Simulation summary

Crystal, Symmetry, Theory, Enthalpy of formation [eV atom⁻¹]
BaGa₂MoS₆, No. 1, r²SCAN, -1.22